DFT results

## Rh₄SrAs₁₂ [Im3̄]
DFT (r2SCAN) results
stiffness matrix element C11: 221 GPa
stiffness matrix element C12: 67.9 GPa
stiffness matrix element C44: 61.4 GPa

## C₁₂H₃₈CuN₁₆O₁₂ [P1̄]
r²SCAN+rVV10 results
E_form: -0.31 eV/atom

## Ca2Sb [I4/mmm], holes
HSE06+SOC results
absolute Seebeck coefficient S(T = 900 K) at doping level N = 1e+18 cm⁻³: -180 uV/K
absolute Seebeck coefficient S(T = 900 K) at doping level N = 1e+19 cm⁻³: -136 uV/K
absolute Seebeck coefficient S(T = 900 K) at doping level N = 1e+20 cm⁻³: 213 uV/K
absolute Seebeck coefficient S(T = 900 K) at doping level N = 1e+21 cm⁻³: 162 uV/K

## Ni₅FeTi₆ [P2/m]
DFT (r2SCAN) results
n(Ti 3d) per atom summed over filled states: 2.9
centre of gravity of the occupied Ti 3d states with respect to the Fermi energy: -2.21 eV
n(Fe 3d) per atom summed over filled states: 6.9
centre of gravity of the occupied Fe 3d states with respect to the Fermi energy: -2.01 eV
n(Ni 3d) per atom summed over filled states: 8.8
centre of gravity of the occupied Ni 3d states with respect to the Fermi energy: -2.52 eV

## PtVSnS₆ [Cm]
HSE06+D3(BJ) results
calculated bandgap energy: 1.36 eV

## Sn₅Si [P6₃/mcm]
DFT (r2SCAN) results
remark: without spin-orbit coupling
calculated bandgap energy: 0.00 eV

## PdMn₃O₈ [R3̄m], at 300 K
r²SCAN+U+rVV10 results
median heat-carrier speed in the most thermally conductive direction: 3.7 km s⁻¹
median lifetime of phonons carrying heat along the best-conducting direction: 23 ps

## AlGaTl₂S₄ [I4̄]
r²SCAN+rVV10 results
calculated minimum vertical band gap in the presence of SOC: 2.36 eV

## AuAgLa₂O₄ [P1̄], +1% uniaxial strain along [010]
PET-MAD-S 1.6 (machine-learned potential) results
average volume per atom: 18.3 Å³/atom

## Te3Se4 [C2/m], holes
r²SCAN+SOC results
remark: The undoped crystal's own electrons and holes change the coefficient by 10 μV/K or more up to 10²¹ per cm³ at 300 K, up to 10²¹ at 600 K and up to 10²¹ at 900 K, and the second set's often at heavier doping and lower temperature too. Those values, of which some even have their sign reversed, hang on the overlap, and on giving electrons and holes the same relaxation time. r2SCAN can close a real gap. HSE06 gives these bands no gap
max. power factor/τ (T = 300 K): 0.0014 ×10¹⁰ W/(m K² s)
max. power factor/τ (T = 600 K): 0.11 ×10¹⁰ W/(m K² s)
max. power factor/τ (T = 900 K): 0.74 ×10¹⁰ W/(m K² s)

## Pb₄AgO₄Cl [P4/n]
hybrid DFT (HSE06) results
calculated bandgap energy: 3.02 eV

## CrMnPt2 [Pmmm]
DFT (r2SCAN) results
volume dependence of the magnetic moment, ∂ln m/∂ln V: 0.65
bulk modulus: 185 GPa